Simulation summary

formula	space group	system	functional	remark	result
monoclinic Ba6PtS5	C2/m	electrons in the conduction band	r²SCAN with spin–orbit coupling	-	maximum power factor per unit relaxation time (PF/τ) at room temperature 13 ×10¹⁰ W/(m K² s); maximum power factor per unit relaxation time (PF/τ) at 600 K 12 ×10¹⁰ W/(m K² s); maximum power factor per unit relaxation time (PF/τ) at 900 K 12 ×10¹⁰ W/(m K² s)
C40 CrSi2	P6222	holes	r²SCAN with spin–orbit coupling	The undoped crystal's own electrons and holes change the coefficient by 10 μV/K or more up to 10¹⁹ per cm³ at 600 K and up to 10²⁰ at 900 K, and the second set's often at heavier doping and lower temperature too. Those values hang on the gap, and on giving electrons and holes the same relaxation time. HSE06 gives these bands a gap of 1.37 eV	maximum power factor per unit relaxation time (PF/τ) at room temperature 16 ×10¹⁰ W/(m K² s); maximum power factor per unit relaxation time (PF/τ) at 600 K 45 ×10¹⁰ W/(m K² s); maximum power factor per unit relaxation time (PF/τ) at 900 K 63 ×10¹⁰ W/(m K² s)
tetragonal InKTe2	I4/mcm	p-type transport	r²SCAN with spin–orbit coupling	The undoped crystal's own electrons and holes change the coefficient by 10 μV/K or more up to 10¹⁸ per cm³ at 900 K, and the second set's often at heavier doping and lower temperature too. Those values hang on the gap, and on giving electrons and holes the same relaxation time. r2SCAN usually makes a gap too narrow. HSE06 gives these bands a gap of 1.58 eV	maximum power factor per unit relaxation time (PF/τ) at room temperature 10 ×10¹⁰ W/(m K² s); maximum power factor per unit relaxation time (PF/τ) at 600 K 25 ×10¹⁰ W/(m K² s); maximum power factor per unit relaxation time (PF/τ) at 900 K 37 ×10¹⁰ W/(m K² s)
monoclinic As3O9Sc	Cc	p-type transport	HSE06 with spin–orbit coupling	The holes are so heavy that they may hop rather than move in bands, which the calculation assumes	maximum power factor per unit relaxation time (PF/τ) at room temperature 8.9 ×10¹⁰ W/(m K² s); maximum power factor per unit relaxation time (PF/τ) at 600 K 8.0 ×10¹⁰ W/(m K² s); maximum power factor per unit relaxation time (PF/τ) at 900 K 7.2 ×10¹⁰ W/(m K² s)
KBa4Sb3O	I4/mcm	holes	r²SCAN with spin–orbit coupling	The undoped crystal's own electrons and holes change the coefficient by 10 μV/K or more up to 10¹⁸ per cm³ at 900 K, and the second set's often at heavier doping and lower temperature too. Those values hang on the gap, and on giving electrons and holes the same relaxation time. r2SCAN usually makes a gap too narrow. HSE06 gives these bands a gap of 1.59 eV	maximum power factor per unit relaxation time (PF/τ) at room temperature 12 ×10¹⁰ W/(m K² s); maximum power factor per unit relaxation time (PF/τ) at 600 K 13 ×10¹⁰ W/(m K² s); maximum power factor per unit relaxation time (PF/τ) at 900 K 13 ×10¹⁰ W/(m K² s)
tetragonal O7Sr3Zr2	I4/mmm	electrons in the conduction band	r²SCAN with spin–orbit coupling	-	maximum power factor per unit relaxation time (PF/τ) at room temperature 5.7 ×10¹⁰ W/(m K² s); maximum power factor per unit relaxation time (PF/τ) at 600 K 15 ×10¹⁰ W/(m K² s); maximum power factor per unit relaxation time (PF/τ) at 900 K 27 ×10¹⁰ W/(m K² s)
CsAlF4·2H2O	C2/c	holes	r²SCAN with spin–orbit coupling	The holes are so heavy that they may hop rather than move in bands, which the calculation assumes	maximum power factor per unit relaxation time (PF/τ) at room temperature 5.1 ×10¹⁰ W/(m K² s); maximum power factor per unit relaxation time (PF/τ) at 600 K 5.5 ×10¹⁰ W/(m K² s); maximum power factor per unit relaxation time (PF/τ) at 900 K 5.7 ×10¹⁰ W/(m K² s)
Bi2Cu2O2TeSe	P4mm	electrons	HSE06 with spin–orbit coupling	-	maximum PF/τ at 600 K with a Seebeck coefficient of at least 100 μV/K in magnitude 11 ×10¹⁰ W/(m K² s); maximum PF/τ at 900 K with a Seebeck coefficient of at least 100 μV/K in magnitude 46 ×10¹⁰ W/(m K² s)
triclinic AlCCl4CuO	P-1	electrons in the conduction band	HSE06 with spin–orbit coupling	The electrons are so heavy that they may hop rather than move in bands, which the calculation assumes	maximum power factor per unit relaxation time (PF/τ) at room temperature 5.5 ×10¹⁰ W/(m K² s); maximum power factor per unit relaxation time (PF/τ) at 600 K 5.4 ×10¹⁰ W/(m K² s); maximum power factor per unit relaxation time (PF/τ) at 900 K 4.7 ×10¹⁰ W/(m K² s)
orthorhombic Bi2CuS5Sc	Cmc21	electrons in the conduction band	HSE06 with spin–orbit coupling	-	maximum power factor per unit relaxation time (PF/τ) at room temperature 8.4 ×10¹⁰ W/(m K² s); maximum power factor per unit relaxation time (PF/τ) at 600 K 20 ×10¹⁰ W/(m K² s); maximum power factor per unit relaxation time (PF/τ) at 900 K 26 ×10¹⁰ W/(m K² s)
rhombohedral AsHgP	R3m	p-type transport	r²SCAN with spin–orbit coupling	The undoped crystal's own electrons and holes change the coefficient by 10 μV/K or more up to 10¹⁸ per cm³ at 600 K and up to 10¹⁹ at 900 K, and the second set's often at heavier doping and lower temperature too. Those values, of which some even have their sign reversed, hang on the gap, and on giving electrons and holes the same relaxation time. r2SCAN usually makes a gap too narrow. HSE06 gives these bands a gap of 0.70 eV	maximum power factor per unit relaxation time (PF/τ) at room temperature 17 ×10¹⁰ W/(m K² s); maximum power factor per unit relaxation time (PF/τ) at 600 K 34 ×10¹⁰ W/(m K² s); maximum power factor per unit relaxation time (PF/τ) at 900 K 52 ×10¹⁰ W/(m K² s)
Al2TeO6	P42/mnm	holes	r²SCAN with spin–orbit coupling	-	maximum power factor per unit relaxation time (PF/τ) at room temperature 4.8 ×10¹⁰ W/(m K² s); maximum power factor per unit relaxation time (PF/τ) at 600 K 13 ×10¹⁰ W/(m K² s); maximum power factor per unit relaxation time (PF/τ) at 900 K 22 ×10¹⁰ W/(m K² s)